[HSE06+D3] GeBr₄ (space group No. 15): average Br-site bond length (first coordination sphere) = 2.277 angstrom